First-principles data

Ir(100) (Fm-3m)/NiO(100) (Fm-3m) interface by r2SCAN+rVV10 => minimum interfacial distance 2.13 Å, interfacial dipole energy 1.53 eV
Bi<sub>2</sub>Te<sub>2</sub>Se (R-3m, #166) by Boltzmann equation in r2SCAN+rVV10 (remark: relaxed again to a volume 8% larger than its try's) => relative coherence contribution to the lattice thermal conductivity at 300 K (BTE, r2SCAN) 6.00 %, ratio of largest to smallest principal lattice thermal conductivity at 300 K from the phonon Boltzmann equation at the r²SCAN level 3.41, lattice thermal conductivity along the least conductive direction at 300 K (BTE, r2SCAN) 0.72 W/(m·K), r2SCAN BTE mode-averaged phonon linewidth normalized by frequency at 300 K 3.10 %, orientation-averaged phonon thermal conductivity at 300 K from r²SCAN Boltzmann transport calculations 1.87 W/(m·K); vs lab value: thermal conductivity 0.013 W/(cm K), or 1.3 W/(m K) (300 K, lattice part, n-type)
Ba3Sr2In3 (Immm) by r²SCAN => plasma energy ħω_p 2.47 eV, root-mean-square Fermi velocity 3.77 ×10⁵ m/s, electrical resistivity times electron MFP 33.2 ×10⁻¹⁶ Ω m², minimum plasma frequency 0.99 eV, largest principal plasma frequency 3.60 eV, best-axis ρλ 17.3 ×10⁻¹⁶ Ω m²
Sr<sub>2</sub>CrVO<sub>6</sub> (Fm-3m, #225) by r2SCAN+U => bulk modulus B<sub>0</sub> 185 GPa